DFT-LDA run on trigonal TiMo3Se2Te6 [P3m1, trigonal] finished: DOS within ~0.4 eV of E_F = 0.318 states/eV per atom
r2SCAN+D3(BJ) run on trigonal Pt3SeS3Te2 [P3m1, trigonal], ordered P3m1 structure with 17% unlike-atom pairs finished: DOS within ~0.4 eV of E_F = 0.256 states/eV per atom, ΔE relative to the P3m1 ordered structure (33% unlike pairs) = -1.025 meV/atom
r2SCAN+rVV10 run on tetragonal Y2Cu4Bi5 [I4/mmm, tetragonal], in the unit cell of Y2Cu4Sb5 finished: DOS within ~0.4 eV of E_F = 0.270 states/eV per atom
DFT-LDA run on cubic CoMn [Pm-3m, cubic] finished: DOS within ~0.4 eV of E_F = 1.044 states/eV per atom, spin polarization P close to the Fermi level = 63.93 %, largest local magnetic moment (spin contribution) = 2.658 Bohr magnetons
WC run on tetragonal ScPd2Ni [P4/mmm, tetragonal], spin-polarized, FM finished: DOS within ~0.4 eV of E_F = 0.920 states/eV per atom, spin polarization P close to the Fermi level = -15.40 %, largest local magnetic moment (spin contribution) = 0.211 Bohr magnetons
HSEsol run on hexagonal Ni2Ge [P63/mmc, hexagonal] finished: DOS within ~0.4 eV of E_F = 0.386 states/eV per atom
r2SCAN+D3(BJ) run on monoclinic VSn2PtS8 [Cm, monoclinic] finished: DOS within ~0.4 eV of E_F = 0.209 states/eV per atom, spin polarization P close to the Fermi level = 57.80 %, largest local magnetic moment (spin contribution) = 1.160 Bohr magnetons
r2SCAN meta-GGA run on Sc3FeSi3 [C2/m], Co substituting for Fe, 1 in 6 finished: DOS within ~0.4 eV of E_F = 0.573 states/eV per atom
HSE12s+SOC run on Nb2VWAl2 [C2/m] finished: DOS within ~0.4 eV of E_F = 0.526 states/eV per atom
optB88-vdW run on cubic Ir2ZnGa [Fm-3m, cubic], Ga-site In (In(Ga)), 1 in every 8 substituted finished: DOS within ~0.4 eV of E_F = 0.307 states/eV per atom
HSE06 hybrid DFT run on tetragonal TiCoNiAl [P4222, tetragonal] finished: DOS within ~0.4 eV of E_F = 0.531 states/eV per atom
r2SCAN+rVV10 run on tetragonal Y2Pt2Pd4B [I4/mmm, tetragonal], neutral vacant Pd site (Va(Pd)), 36-atom supercell finished: DOS within ~0.4 eV of E_F = 0.323 states/eV per atom
r2SCAN meta-GGA run on monoclinic Co2Ni4CuPt3 [C2, monoclinic] finished: DOS within ~0.4 eV of E_F = 0.911 states/eV per atom, spin polarization P close to the Fermi level = -64.05 %, largest local magnetic moment (spin contribution) = 2.089 Bohr magnetons, alloy formation enthalpy from the Imm2 parent compounds CoNi2Cu2 and CoNi2Pt2 = -10.22 meV/atom
r2SCAN+SOC run on InGaNAs [Pmm2], neutral Ga vacancy, 32-atom cell finished: DOS within ~0.4 eV of E_F = 0.192 states/eV per atom
HISS run on orthorhombic Nb2C [Pbcn, orthorhombic], Nb-site Ta (Ta(Nb)), 1 in every 16 substituted finished: DOS within ~0.4 eV of E_F = 0.293 states/eV per atom
DFT (PBEsol) run on tetragonal Zr2MnZn [P4/mmm, tetragonal], neutral vacant Zn site (Va(Zn)), 32-atom supercell finished: DOS within ~0.4 eV of E_F = 0.949 states/eV per atom